DFT results

Within r²SCAN, TaW5 in Cmmm is found to have a unit cell volume of 194.2 Å³ and a number of atoms in the cell of 12. Within PET-OMat-S (machine-learned potential), SrCa2In2As4 in C2/m is found to have a cell volume of 537.2 Å³, a number of atoms in the cell of 18 and a volume per atom of 29.85 Å³. Within r²SCAN, WVP4 in No. 8 is found to have a cell volume (Z = 2) of 171.0 Å³. Within MACE-MPA-0 (machine-learned potential), Ag2SeP in No. 166 is found to have a unit cell volume (hexagonal axes) of 231.7 Å³, a number of formula units Z of 3 and a volume per atom of 19.31 Å³. GaZn3N3 in No. 11 was studied in r²SCAN, where its unit cell volume equals 485.9 Å³ and its number of atoms in the cell equals 42. Within PBEsol, LiPSe2 in No. 9 is found to have a volume of the conventional unit cell (16 atoms) of 321.8 Å³. WTa2N3 in No. 189 was studied in PBE, where its unit cell volume (Z = 1) equals 68.18 Å³. CoBi2SbO8 in No. 65 was studied in r2SCAN+U, where its unit cell volume equals 308.4 Å³ and its number of atoms in the cell equals 24.